With SevenNet-0 (machine-learned potential), we obtain for Zn3SSeTe (Cm) a bulk modulus B of 56 GPa. With r2SCAN+rVV10 with HSE06 band edges, we obtain for N substituting for Se (N_Se) in TeSe5 (C2) (Wyckoff site 4c, atomic coordinates 0.11, 0.61, 0.34) a transition level ε(-/0) measured from the VBM of 0.45 eV and a transition level ε(-/0) measured down from the CBM of 0.93 eV. Calculations on TeSe2 (C2) with HSE06 + SOC yield a relaxation-time-normalized electrical conductivity of the undoped crystal along its most conductive axis at 600 K of 0.00044 ×10¹⁸ per Ω m s, a relaxation-time-normalized electrical conductivity of the undoped crystal along its most conductive axis at 900 K of 0.028 ×10¹⁸ per Ω m s, a second-largest eigenvalue of the σ/τ tensor at zero doping and 600 K of 0.00021 ×10¹⁸ per Ω m s, a second-largest eigenvalue of the σ/τ tensor at zero doping and 900 K of 0.013 ×10¹⁸ per Ω m s, a lowest principal conductivity over scattering time at 600 K without doping of 0.00018 ×10¹⁸ per Ω m s and a lowest principal conductivity over scattering time at 900 K without doping of 0.011 ×10¹⁸ per Ω m s. Calculations on NbFe4P2 (P42/mnm) with r²SCAN yield a volume per atom of 12.1 Å³ per atom. With r²SCAN, we obtain for GdCoAl5 (P4/mmm) an Al 3p electron count per atom (filled states) of 2.0 and an occupied Al 3p band center relative to the Fermi level of -3.32 eV. Calculations on a substitutional In impurity adjacent to a substitutional N impurity (In_Si–N_Si) in diamond cubic Si (Fd-3m) with r²SCAN (remark: at or just beyond a band edge in HSE06) yield a transition level ε(-/0) measured from the VBM of 0.91 eV. With r²SCAN, we obtain for Ti4Al3 (P6/mmm) (+3% shear, axes [1-100] and [0001]) a density of states within about 0.2 eV of the Fermi energy of 0.539 states/eV per atom, a ΔE vs. the undeformed cell of 4.403 meV per atom and a shear stress of 2.894 GPa. With r2SCAN+rVV10, we obtain for Pb(111)/NaTaO3(010) (orthorhombic perovskite structure) an interface distance d_int of 2.48 angstrom. Calculations on the GaP(100) [F-43m]/Ba3P4(110) [Fdd2] interface with r2SCAN+rVV10 yield a work of interfacial separation of 0.877 J/m², a shortest distance across the interface of 2.19 angstrom and an interface dipole of 1.71 eV. Calculations on X2-Lu2SiO5 (at a temperature of 600 K) with r²SCAN yield a 50% thermal conductivity accumulation frequency at 100 nm grain size of 53 cm⁻¹ and a 90% thermal conductivity accumulation frequency at 100 nm grain size of 311 cm⁻¹. With HSE, we obtain for F substituting for O adjacent to P substituting for Si (F_O–P_Si) in zircon (ZrSiO4) (remark: some electrons of F_O–P_Si(-4) may be the host's own; the host may rearrange around F_O(-1); some electrons of P_Si(-3) may be the host's own) a binding energy Eb ((F_O-P_Si)^4- from F_O^- + P_Si^3-, energy released on pairing) of 1.66 eV. With r2SCAN+rVV10, we obtain for the Y2Ge2O7(001) [P43212]/TeO3(10-11) [R-3c] interface a shortest distance across the interface of 1.88 angstrom.